Simulation summary

Calculations on Eu4Cd2TlPb in P4/mmm, tetragonal with r2SCAN yield an avg. Bader vol. (Eu) of 23.3 Å^3, an avg. Bader vol. (Cd) of 34.3 Å^3, an avg. Bader vol. (Tl) of 40.4 Å^3 and an avg. Bader vol. (Pb) of 43.2 Å^3.

Calculations on Sc2Zr3 in R-3m, rhombohedral with r2SCAN yield an avg. Bader vol. (Sc) of 16.4 Å^3 and an avg. Bader vol. (Zr) of 28.7 Å^3.

With r2SCAN, we obtain for V3MoAl in P-1 an avg. Bader vol. (V) of 12.6 Å^3, an avg. Bader vol. (Mo) of 18.0 Å^3 and an avg. Bader vol. (Al) of 14.6 Å^3.

Calculations on NaSrLaH6 in P3, trigonal with r2SCAN yield an avg. Bader vol. (Na) of 10.2 Å^3, an avg. Bader vol. (Sr) of 18.7 Å^3, an avg. Bader vol. (La) of 21.3 Å^3 and an avg. Bader vol. (H) of 12.5 Å^3.

With r2SCAN+rVV10, we obtain for La3YBi3 in P213, cubic an avg. Bader vol. (La) of 26.3 Å^3, an avg. Bader vol. (Y) of 20.3 Å^3 and an avg. Bader vol. (Bi) of 44.1 Å^3.

Calculations on Ag8VS6 in Pmn21 with r2SCAN yield an avg. Bader vol. (Ag) of 19.0 Å^3, an avg. Bader vol. (V) of 10.4 Å^3 and an avg. Bader vol. (S) of 23.0 Å^3.

Calculations on YFe(AsO4)2 in I-4m2, tetragonal with r2SCAN+U yield an avg. Bader vol. (Y) of 11.3 Å^3, an avg. Bader vol. (Fe) of 8.2 Å^3, an avg. Bader vol. (As) of 7.7 Å^3 and an avg. Bader vol. (O) of 13.7 Å^3.

With r2SCAN, we obtain for Nb3Mn in Cmcm an avg. Bader vol. (Nb) of 17.3 Å^3 and an avg. Bader vol. (Mn) of 15.4 Å^3.

Calculations on RaBiAtO6 in P312, trigonal with r2SCAN yield an avg. Bader vol. (Ra) of 31.2 Å^3, an avg. Bader vol. (Bi) of 13.0 Å^3, an avg. Bader vol. (At) of 15.3 Å^3 and an avg. Bader vol. (O) of 17.9 Å^3.

Calculations on Nb3B4 in Immm, orthorhombic with r2SCAN yield an avg. Bader vol. (Nb) of 12.4 Å^3 and an avg. Bader vol. (B) of 9.0 Å^3.

With r2SCAN, we obtain for DyNi2Si2 in I4/mmm, tetragonal an avg. Bader vol. (Dy) of 15.3 Å^3, an avg. Bader vol. (Ni) of 13.8 Å^3 and an avg. Bader vol. (Si) of 15.4 Å^3.

With r2SCAN, we obtain for LiSi2BO6 in Ibam, orthorhombic an avg. Bader vol. (Li) of 3.4 Å^3, an avg. Bader vol. (Si) of 2.7 Å^3, an avg. Bader vol. (B) of 1.1 Å^3 and an avg. Bader vol. (O) of 17.2 Å^3.

With r2SCAN, we obtain for ordered K0.5Na0.5C in Pnma, orthorhombic an avg. Bader vol. (K) of 21.5 Å^3, an avg. Bader vol. (Na) of 9.7 Å^3 and an avg. Bader vol. (C) of 22.6 Å^3.

With r2SCAN, we obtain for NaPr2IrO6 in P21/c an avg. Bader vol. (Na) of 6.9 Å^3, an avg. Bader vol. (Pr) of 17.0 Å^3, an avg. Bader vol. (Ir) of 11.1 Å^3 and an avg. Bader vol. (O) of 13.2 Å^3.

With r2SCAN, we obtain for Hf2NiSi in P21/m, monoclinic an avg. Bader vol. (Hf) of 14.6 Å^3, an avg. Bader vol. (Ni) of 18.0 Å^3 and an avg. Bader vol. (Si) of 20.1 Å^3.

With r2SCAN+rVV10, we obtain for YO(NO3) in Aem2 an avg. Bader vol. (Y) of 12.6 Å^3, an avg. Bader vol. (N) of 5.5 Å^3 and an avg. Bader vol. (O) of 13.4 Å^3.

Calculations on La3Au2Sb3 in P63/mmc, hexagonal with r2SCAN+rVV10 yield an avg. Bader vol. (La) of 23.3 Å^3, an avg. Bader vol. (Au) of 25.8 Å^3 and an avg. Bader vol. (Sb) of 35.9 Å^3.

With r2SCAN, we obtain for V3Cr3B4 in Amm2, orthorhombic an avg. Bader vol. (V) of 9.1 Å^3, an avg. Bader vol. (Cr) of 9.5 Å^3 and an avg. Bader vol. (B) of 9.2 Å^3.

With r2SCAN, we obtain for HoRh2Ge2 in I4/mmm, tetragonal an avg. Bader vol. (Ho) of 16.2 Å^3, an avg. Bader vol. (Rh) of 18.4 Å^3 and an avg. Bader vol. (Ge) of 16.5 Å^3.

With r2SCAN, we obtain for Hf2IrAu in P4/mmm, tetragonal an avg. Bader vol. (Hf) of 13.3 Å^3, an avg. Bader vol. (Ir) of 23.1 Å^3 and an avg. Bader vol. (Au) of 23.8 Å^3.

Calculations on NaTlZrBr6 in P-31c, trigonal with r2SCAN+rVV10 yield an avg. Bader vol. (Na) of 9.4 Å^3, an avg. Bader vol. (Tl) of 32.6 Å^3, an avg. Bader vol. (Zr) of 12.8 Å^3 and an avg. Bader vol. (Br) of 40.7 Å^3.

With r2SCAN+rVV10, we obtain for C15H9BrMnN3O3 in P-1, triclinic an avg. Bader vol. (Mn) of 8.3 Å^3, an avg. Bader vol. (C) of 10.0 Å^3, an avg. Bader vol. (O) of 20.5 Å^3, an avg. Bader vol. (N) of 12.8 Å^3, an avg. Bader vol. (H) of 6.1 Å^3 and an avg. Bader vol. (Br) of 38.1 Å^3.

Calculations on Ce3NiSiS7 in P63, hexagonal with r2SCAN yield an avg. Bader vol. (Ce) of 19.8 Å^3, an avg. Bader vol. (Ni) of 12.8 Å^3, an avg. Bader vol. (Si) of 5.4 Å^3 and an avg. Bader vol. (S) of 26.0 Å^3.

With r2SCAN, we obtain for CeCoGa5 in P4/mmm, tetragonal an avg. Bader vol. (Ce) of 19.4 Å^3, an avg. Bader vol. (Co) of 14.3 Å^3 and an avg. Bader vol. (Ga) of 18.0 Å^3.